Calculated properties

compound, symmetry, case, theory, result
tetragonal Bi3La4O4Sr2Te, P4/mmm, -, r²SCAN, "lowest principal plasma energy 0.01 eV; median-to-maximum ratio of the plasma frequencies along the three principal axes 1; total solar absorptance of a smooth, flat surface 53 %; visible light transmission (VLT) at 10 nm film thickness 80 %; localised surface plasmon Q factor (−ε1/ε2) for 633 nm light 0.00; R(633 nm) 24 %"
In2Ga3O7, R-3m, -, r²SCAN, "lowest principal plasma energy 0.89 eV; median-to-maximum ratio of the plasma frequencies along the three principal axes 1; total solar absorptance of a smooth, flat surface 57 %; visible light transmission (VLT) at 10 nm film thickness 98 %; localised surface plasmon Q factor (−ε1/ε2) for 633 nm light 0.00; R(633 nm) 7 %"
NiTa8C4S8, P-3m1, "wavelength: 555, thickness: 200", r²SCAN, lowest principal plasma energy 0.74 eV; median-to-maximum ratio of the plasma frequencies along the three principal axes 1; R(555 nm) 29 %; localised surface plasmon Q factor (−ε1/ε2) for 555 nm light 0.00; L* 61.8; CIE a* 0.00
orthorhombic C15Cl8Mo4N3O4, Amm2, "wavelength: 633, thickness: 10", r²SCAN, lowest principal plasma energy 0.20 eV; median-to-maximum ratio of the plasma frequencies along the three principal axes 0.47; photon-energy span of the optically clear window above the lowest-lying plasmon mode 0.50 eV; R(633 nm) 36 %; localised surface plasmon Q factor (−ε1/ε2) for 633 nm light 0.82; L* 67